DFT results

intermetallic Ti5Cu3 in No. 229
functional: PET-OMAD-S (machine-learned potential)
volume of the unit cell (Z = 2): 232.0 Å³

TlSe-type InGaTe2 in I4/mcm
functional: r2SCAN+rVV10
volume of the unit cell: 477.0 Å³
number of atoms in the cell: 16

trimanganese silicide in No. 139
functional: r²SCAN
volume of the unit cell (8 atoms): 96.24 Å³

intermetallic VRh in No. 10
functional: r2SCAN+SOC
volume of the unit cell (6 atoms): 80.35 Å³

NbP5O15 in C2
functional: r²SCAN
volume of the unit cell (Z = 2): 593.5 Å³

intermetallic Ti3AgZn4 in No. 47
functional: r²SCAN
volume of the unit cell (Z = 1): 123.9 Å³
volume per atom: 15.49 Å³

ScNbS2Se2 in No. 6
functional: rev-vdW-DF2
volume of the unit cell: 132.2 Å³
number of atoms in the cell: 6

YSc2N3 (yttrium scandium nitride) in No. 139
functional: SevenNet-l3i5 (machine-learned potential)
volume of the unit cell: 152.8 Å³
number of atoms in the cell: 12
volume per atom: 12.73 Å³

Sn3Pt2S8Se2 in No. 156
functional: rVV10
volume of the unit cell (Z = 1): 335.3 Å³
volume per atom: 22.36 Å³

BaTaO3 (barium tantalum oxide) in No. 221
functional: r²SCAN
volume of the unit cell (5 atoms): 69.15 Å³

Heusler ScPd2Al in Fm-3m
functional: PBEsol
volume of the unit cell: 250.9 Å³
number of formula units Z: 4
volume per atom: 15.68 Å³

intermetallic LiZrPb in No. 194
functional: r²SCAN
volume of the unit cell: 121.6 Å³
number of formula units Z: 2

Cd4SSeTe2 in P3m1
functional: optB88-vdW
volume of the unit cell: 256.7 Å³
number of atoms in the cell: 8
volume per atom: 32.08 Å³

Sc2BiSe (scandium bismuth selenide) in No. 194
functional: r²SCAN
volume of the unit cell (8 atoms): 192.0 Å³

HfNb4CN4 in No. 160
functional: PBEsol
volume of the unit cell (hexagonal axes): 323.4 Å³
number of formula units Z: 3

Hg3SeTe2 in No. 9
functional: Stillinger-Weber (force field)
volume of the unit cell (Z = 4): 762.0 Å³